Computed values

compound & space group & functional & ⟨ħω_LO⟩ [meV] \\
\hline
La2ZnTi2O8 & P-4m2 & r2SCAN meta-GGA & 73 \\